Simulation summary

At the r2SCAN + SOC level, electron transport in Li₂BaMg(PO₄)₂ (space group P3̄) shows a peak thermoelectric power factor per relaxation time at 300 K for a thermopower magnitude of 100 μV/K or more of 3.5 ×10¹⁰ W/(m K² s).
At the HSE06 + SOC level, holes in KAuF₆ (space group R3̄m) (remark: The holes are so heavy that they may hop rather than move in bands, which the calculation assumes) shows a maximum PF/τ at 300 K of 7.3 ×10¹⁰ W/(m K² s), a maximum PF/τ at 600 K of 5.0 ×10¹⁰ W/(m K² s) and a maximum PF/τ at 900 K of 3.7 ×10¹⁰ W/(m K² s).
At the HSE06 + SOC level, electron transport in Cd₂BeO₃ (space group Cmc2₁) shows a maximum PF/τ at 300 K of 2.2 ×10¹⁰ W/(m K² s), a maximum PF/τ at 600 K of 6.1 ×10¹⁰ W/(m K² s) and a maximum PF/τ at 900 K of 11 ×10¹⁰ W/(m K² s).
According to r2SCAN + SOC, electron transport in Ag₂ZnSnTe₃S (space group Cm) (remark: The undoped crystal's own electrons and holes change the coefficient by 10 μV/K or more up to 10¹⁸ per cm³ at 300 K, up to 10¹⁹ at 600 K and up to 10²⁰ at 900 K, and the second set's often at heavier doping and lower temperature too. Those values hang on the gap, and on giving electrons and holes the same relaxation time. r2SCAN usually makes a gap too narrow. HSE06 gives these bands a gap of 0.39 eV) has a maximum PF/τ at 300 K of 3.7 ×10¹⁰ W/(m K² s), a maximum PF/τ at 600 K of 12 ×10¹⁰ W/(m K² s) and a maximum PF/τ at 900 K of 23 ×10¹⁰ W/(m K² s).
At the r2SCAN + SOC level, holes in PbSe₃ (space group P2₁/m) (remark: The undoped crystal's own electrons and holes change the coefficient by 10 μV/K or more up to 10¹⁸ per cm³ at 300 K, up to 10¹⁹ at 600 K and up to 10²⁰ at 900 K, and the second set's often at heavier doping and lower temperature too. Those values hang on the gap, and on giving electrons and holes the same relaxation time. r2SCAN usually makes a gap too narrow. HSE06 gives these bands a gap of 0.39 eV) shows a maximum PF/τ at 300 K of 26 ×10¹⁰ W/(m K² s), a maximum PF/τ at 600 K of 54 ×10¹⁰ W/(m K² s) and a maximum PF/τ at 900 K of 73 ×10¹⁰ W/(m K² s).
At the HSE06 + SOC level, holes in Ba₂SiTe₄ (space group P2₁/m) shows a maximum PF/τ at 300 K of 4.8 ×10¹⁰ W/(m K² s), a maximum PF/τ at 600 K of 13 ×10¹⁰ W/(m K² s) and a maximum PF/τ at 900 K of 20 ×10¹⁰ W/(m K² s).
At the r2SCAN + SOC level, holes in CdO (space group P6₃mc) (remark: The undoped crystal's own electrons and holes change the coefficient by 10 μV/K or more up to 10¹⁹ per cm³ at 300 K, up to 10²⁰ at 600 K and up to 10²⁰ at 900 K, and the second set's often at heavier doping and lower temperature too. Those values, of which some even have their sign reversed, hang on the gap, and on giving electrons and holes the same relaxation time. r2SCAN usually makes a gap too narrow) shows a maximum PF/τ at 300 K of 12 ×10¹⁰ W/(m K² s), a maximum PF/τ at 600 K of 31 ×10¹⁰ W/(m K² s) and a maximum PF/τ at 900 K of 48 ×10¹⁰ W/(m K² s).
According to r2SCAN + SOC, holes in Ba3Bi2O8 (space group R-3m) has a peak thermoelectric power factor per relaxation time at 300 K for a thermopower magnitude of 100 μV/K or more of 8.2 ×10¹⁰ W/(m K² s).
According to r2SCAN + SOC, holes in Be₂SnGeP₄ (space group I4̄) has a maximum PF/τ at 300 K of 12 ×10¹⁰ W/(m K² s), a maximum PF/τ at 600 K of 38 ×10¹⁰ W/(m K² s) and a maximum PF/τ at 900 K of 72 ×10¹⁰ W/(m K² s).
At the r2SCAN + SOC level, holes in Bi2Sb2S3 (space group R-3m) (remark: The undoped crystal's own electrons and holes change the coefficient by 10 μV/K or more up to 10¹⁸ per cm³ at 300 K, up to 10²⁰ at 600 K and up to 10²⁰ at 900 K, and the second set's often at heavier doping and lower temperature too. Those values, of which some even have their sign reversed, hang on the gap, and on giving electrons and holes the same relaxation time. r2SCAN usually makes a gap too narrow. HSE06 gives these bands a gap of 0.20 eV) shows a maximum PF/τ at 300 K of 13 ×10¹⁰ W/(m K² s), a maximum PF/τ at 600 K of 28 ×10¹⁰ W/(m K² s) and a maximum PF/τ at 900 K of 28 ×10¹⁰ W/(m K² s).
At the r2SCAN + SOC level, holes in SrHfF₆ (space group P2₁/c) (remark: The holes are so heavy that they may hop rather than move in bands, which the calculation assumes) shows a maximum PF/τ at 300 K of 0.79 ×10¹⁰ W/(m K² s) and a maximum PF/τ at 600 K of 1.4 ×10¹⁰ W/(m K² s).
According to r2SCAN + SOC, electron transport in Ba₃Ga₂N₄ (space group Pnna) has a maximum PF/τ at 300 K of 2.7 ×10¹⁰ W/(m K² s), a maximum PF/τ at 600 K of 7.2 ×10¹⁰ W/(m K² s) and a maximum PF/τ at 900 K of 11 ×10¹⁰ W/(m K² s).
According to HSE06 + SOC, holes in cryolite-type Na₃GaF₆ (remark: The holes are so heavy that they may hop rather than move in bands, which the calculation assumes) has a maximum PF/τ at 300 K of 4.2 ×10¹⁰ W/(m K² s), a maximum PF/τ at 600 K of 4.0 ×10¹⁰ W/(m K² s) and a maximum PF/τ at 900 K of 4.3 ×10¹⁰ W/(m K² s).
At the HSE06 + SOC level, holes in PbS₂ (space group I4/mcm) shows a maximum PF/τ at 300 K of 1.7 ×10¹⁰ W/(m K² s), a maximum PF/τ at 600 K of 5.9 ×10¹⁰ W/(m K² s) and a maximum PF/τ at 900 K of 23 ×10¹⁰ W/(m K² s).
According to HSE06 + SOC, holes in SnGe₄O₉ (space group C2) has a maximum PF/τ at 300 K of 17 ×10¹⁰ W/(m K² s), a maximum PF/τ at 600 K of 24 ×10¹⁰ W/(m K² s) and a maximum PF/τ at 900 K of 25 ×10¹⁰ W/(m K² s).
At the r2SCAN + SOC level, electron transport in Mg₂TaN₃ (space group Cmc2₁) shows a peak thermoelectric power factor per relaxation time at 300 K for a thermopower magnitude of 100 μV/K or more of 7.4 ×10¹⁰ W/(m K² s).
According to HSE06 + SOC, electron transport in half-Heusler ScPtSb has a maximum PF/τ at 300 K of 20 ×10¹⁰ W/(m K² s), a maximum PF/τ at 600 K of 55 ×10¹⁰ W/(m K² s) and a maximum PF/τ at 900 K of 94 ×10¹⁰ W/(m K² s).
According to r2SCAN + SOC, electron transport in CdIn₄As₄S (space group R3m) (remark: The undoped crystal's own electrons and holes change the coefficient by 10 μV/K or more up to 10¹⁸ per cm³ at 600 K and up to 10¹⁸ at 900 K, and the second set's often at heavier doping and lower temperature too. Those values hang on the gap, and on giving electrons and holes the same relaxation time. r2SCAN usually makes a gap too narrow. HSE06 gives these bands a gap of 0.39 eV) has a maximum PF/τ at 300 K of 0.56 ×10¹⁰ W/(m K² s), a maximum PF/τ at 600 K of 1.8 ×10¹⁰ W/(m K² s) and a maximum PF/τ at 900 K of 3.5 ×10¹⁰ W/(m K² s).
According to r2SCAN + SOC, electrons in NaBS2 (space group R-3c) has a maximum PF/τ at 300 K of 19 ×10¹⁰ W/(m K² s), a maximum PF/τ at 600 K of 23 ×10¹⁰ W/(m K² s) and a maximum PF/τ at 900 K of 25 ×10¹⁰ W/(m K² s).
At the HSE06 + SOC level, electrons in SrGa2Te4 (space group I422) shows a maximum PF/τ at 300 K of 1.9 ×10¹⁰ W/(m K² s), a maximum PF/τ at 600 K of 5.2 ×10¹⁰ W/(m K² s) and a maximum PF/τ at 900 K of 9.3 ×10¹⁰ W/(m K² s).
At the r2SCAN + SOC level, electrons in Y3SbO3 (space group C2/m) (remark: The undoped crystal's own electrons and holes change the coefficient by 10 μV/K or more up to 10¹⁹ per cm³ at 600 K and up to 10²⁰ at 900 K, and the second set's often at heavier doping and lower temperature too. Those values, of which some even have their sign reversed, hang on the gap, and on giving electrons and holes the same relaxation time. r2SCAN usually makes a gap too narrow. HSE06 gives these bands a gap of 0.95 eV) shows a maximum PF/τ at 300 K of 13 ×10¹⁰ W/(m K² s), a maximum PF/τ at 600 K of 19 ×10¹⁰ W/(m K² s) and a maximum PF/τ at 900 K of 24 ×10¹⁰ W/(m K² s).
According to HSE06 + SOC, electron transport in GaGeAsSe (space group P3m1) has a maximum PF/τ at 300 K of 22 ×10¹⁰ W/(m K² s), a maximum PF/τ at 600 K of 62 ×10¹⁰ W/(m K² s) and a maximum PF/τ at 900 K of 100 ×10¹⁰ W/(m K² s).
According to r2SCAN + SOC, holes in DySI (space group Pmmn) has a maximum PF/τ at 300 K of 12 ×10¹⁰ W/(m K² s), a maximum PF/τ at 600 K of 23 ×10¹⁰ W/(m K² s) and a maximum PF/τ at 900 K of 31 ×10¹⁰ W/(m K² s).
According to r2SCAN + SOC, holes in ZnPo (space group F-43m) (remark: The undoped crystal's own electrons and holes change the coefficient by 10 μV/K or more up to 10¹⁹ per cm³ at 300 K, up to 10¹⁹ at 600 K and up to 10²⁰ at 900 K, and the second set's often at heavier doping and lower temperature too. Those values, of which some even have their sign reversed, hang on the gap, and on giving electrons and holes the same relaxation time. r2SCAN can close a real gap. HSE06 gives these bands no gap) has a maximum PF/τ at 300 K of 3.7 ×10¹⁰ W/(m K² s), a maximum PF/τ at 600 K of 10 ×10¹⁰ W/(m K² s) and a maximum PF/τ at 900 K of 19 ×10¹⁰ W/(m K² s).
At the HSE06 + SOC level, electrons in TlC6OF5 (space group P-1) shows a maximum PF/τ at 300 K of 3.5 ×10¹⁰ W/(m K² s), a maximum PF/τ at 600 K of 9.4 ×10¹⁰ W/(m K² s) and a maximum PF/τ at 900 K of 16 ×10¹⁰ W/(m K² s).
According to HSE06 + SOC, electron transport in Ga₂MoO₆ (space group P4₂/mnm) has a maximum PF/τ at 300 K of 4.3 ×10¹⁰ W/(m K² s), a maximum PF/τ at 600 K of 12 ×10¹⁰ W/(m K² s) and a maximum PF/τ at 900 K of 21 ×10¹⁰ W/(m K² s).
At the r2SCAN + SOC level, holes in KAs₄O₆I (space group P6/mmm) shows a maximum PF/τ at 300 K of 16 ×10¹⁰ W/(m K² s), a maximum PF/τ at 600 K of 31 ×10¹⁰ W/(m K² s) and a maximum PF/τ at 900 K of 39 ×10¹⁰ W/(m K² s).
At the r2SCAN + SOC level, electron transport in CH₃CsN₂O (space group P2₁2₁2₁) shows a maximum PF/τ at 300 K of 3.7 ×10¹⁰ W/(m K² s) and a maximum PF/τ at 900 K of 19 ×10¹⁰ W/(m K² s).
At the r2SCAN + SOC level, holes in Hf(AsO₄)F (space group C2/m) (remark: The holes are so heavy that they may hop rather than move in bands, which the calculation assumes) shows a maximum PF/τ at 300 K of 15 ×10¹⁰ W/(m K² s), a maximum PF/τ at 600 K of 17 ×10¹⁰ W/(m K² s) and a maximum PF/τ at 900 K of 17 ×10¹⁰ W/(m K² s).
According to r2SCAN + SOC, electrons in SrCaTi2O6 (space group Pmc21) has a maximum PF/τ at 300 K of 27 ×10¹⁰ W/(m K² s), a maximum PF/τ at 600 K of 65 ×10¹⁰ W/(m K² s) and a maximum PF/τ at 900 K of 96 ×10¹⁰ W/(m K² s).
According to r2SCAN + SOC, electron transport in BaB₆ (space group Pm3̄m) (remark: The undoped crystal's own electrons and holes change the coefficient by 10 μV/K or more up to 10¹⁹ per cm³ at 300 K, up to 10²⁰ at 600 K and up to 10²⁰ at 900 K, and the second set's often at heavier doping and lower temperature too. Those values hang on the gap, and on giving electrons and holes the same relaxation time. r2SCAN usually makes a gap too narrow. HSE06 gives these bands a gap of 0.40 eV) has a maximum PF/τ at 300 K of 6.4 ×10¹⁰ W/(m K² s), a maximum PF/τ at 600 K of 17 ×10¹⁰ W/(m K² s) and a maximum PF/τ at 900 K of 31 ×10¹⁰ W/(m K² s).
At the r2SCAN + SOC level, holes in Sr₂(SeO₄)F₂ (space group C2/c) shows a maximum PF/τ at 300 K of 8.7 ×10¹⁰ W/(m K² s), a maximum PF/τ at 600 K of 14 ×10¹⁰ W/(m K² s) and a maximum PF/τ at 900 K of 16 ×10¹⁰ W/(m K² s).